Task: estimate the DD-RSH-CAM with spin-orbit coupling result for orthorhombic CdSrO2 (Pnma).
Answer: calculated excess of the least direct gap over the band gap by DD-RSH-CAM 0.09 eV

Task: estimate the DD-RSH-CAM with spin-orbit coupling result for orthorhombic SrBaSi (Pnma).
Answer: calculated excess of the least direct gap over the band gap by DD-RSH-CAM 0.00 eV